First-principles data

Mn3Cr2Sn(PO4)6 (P1) by r2SCAN+U -> electron DOS mass mde 4.7 m₀, effective density of states in the conduction band at room temperature 2.5e+20 cm⁻³, energy separation to the next conduction band of the same spin 0.26 eV, effective mass (holes) 21 m₀, m*_DOS,h 11 m₀, effective density of states in the valence band at room temperature 9.1e+20 cm⁻³
perovskite ferrous titanate by r2SCAN+U -> electron DOS mass mde 3.3 m₀, effective density of states in the conduction band at room temperature 1.5e+20 cm⁻³, energy separation to the next conduction band of the same spin 0.00 eV, effective mass (holes) 36 m₀, m*_DOS,h 24 m₀, effective density of states in the valence band at room temperature 3e+21 cm⁻³
γ-CaP2O6 (Cc) by r2SCAN -> electron DOS mass mde 0.55 m₀, effective density of states in the conduction band at room temperature 1e+19 cm⁻³, ΔE to next CB 0.89 eV, effective mass (holes) 18 m₀, m*_DOS,h 11 m₀, effective density of states in the valence band at room temperature 9.2e+20 cm⁻³
monoclinic C18H16FNO2 (#4) by r2SCAN+rVV10 -> electron DOS mass mde 15 m₀, effective density of states in the conduction band at room temperature 1.5e+21 cm⁻³, ΔE to next CB 0.00 eV, effective mass (holes) 19 m₀, m*_DOS,h 13 m₀, effective density of states in the valence band at room temperature 1.1e+21 cm⁻³
rhombohedral Tl3CuF6 (#166) by r2SCAN -> electron DOS mass mde 22 m₀, effective density of states in the conduction band at room temperature 2.6e+21 cm⁻³, energy separation to the next conduction band of the same spin 0.00 eV, effective mass (holes) 0.67 m₀, m*_DOS,h 1.8 m₀, effective density of states in the valence band at room temperature 5.8e+19 cm⁻³
monoclinic FeBrO2 (#13) by r2SCAN+U -> electron DOS mass mde 3.0 m₀, effective density of states in the conduction band at room temperature 1.3e+20 cm⁻³, energy separation to the next conduction band of the same spin 0.09 eV, effective mass (holes) 0.67 m₀, m*_DOS,h 0.93 m₀, effective density of states in the valence band at room temperature 2.2e+19 cm⁻³
triclinic C8H9NO6 (#2) by r2SCAN+rVV10 -> electron DOS mass mde 4.1 m₀, effective density of states in the conduction band at room temperature 2e+20 cm⁻³, ΔE to next CB 0.32 eV, effective mass (holes) 5.2 m₀, m*_DOS,h 6.8 m₀, effective density of states in the valence band at room temperature 4.5e+20 cm⁻³
K2ScPuS4 (P2/m) by r2SCAN+rVV10 -> electron DOS mass mde 14 m₀, effective density of states in the conduction band at room temperature 1.3e+21 cm⁻³, energy separation to the next conduction band of the same spin 0.04 eV, effective mass (holes) 22 m₀, m*_DOS,h 8.8 m₀, effective density of states in the valence band at room temperature 6.5e+20 cm⁻³
triclinic CaY2MoO6 (#1) by r2SCAN+U -> electron DOS mass mde 10 m₀, effective density of states in the conduction band at room temperature 8.2e+20 cm⁻³, energy separation to the next conduction band of the same spin 0.95 eV, effective mass (holes) 16 m₀, m*_DOS,h 14 m₀, effective density of states in the valence band at room temperature 1.3e+21 cm⁻³
Rh2O3(II)-type iron(III) oxide by r2SCAN+U -> electron DOS mass mde 8.1 m₀, effective density of states in the conduction band at room temperature 5.8e+20 cm⁻³, energy separation to the next conduction band of the same spin 0.00 eV, effective mass (holes) 2.0 m₀, m*_DOS,h 3.1 m₀, effective density of states in the valence band at room temperature 1.4e+20 cm⁻³
Rb3OBr (Pm-3m) by r2SCAN+rVV10 -> electron DOS mass mde 0.36 m₀, effective density of states in the conduction band at room temperature 5.4e+18 cm⁻³, ΔE to next CB 1.36 eV, effective mass (holes) 1.4 m₀, m*_DOS,h 5.1 m₀, effective density of states in the valence band at room temperature 2.8e+20 cm⁻³
monoclinic PdIBr (#14) by r2SCAN+rVV10 -> electron DOS mass mde 2.9 m₀, effective density of states in the conduction band at room temperature 1.2e+20 cm⁻³, ΔE to next CB 0.00 eV, effective mass (holes) 0.91 m₀, m*_DOS,h 1.4 m₀, effective density of states in the valence band at room temperature 4.2e+19 cm⁻³